Simulation summary

With r²SCAN+U, we obtain for a randomly substituted solid solution of Ni0.125Zn0.875WO4 in P2/c, monoclinic an average first-neighbour Ni–O interatomic distance of 2.07 Å and an average first-neighbour Zn–O interatomic distance of 2.10 Å.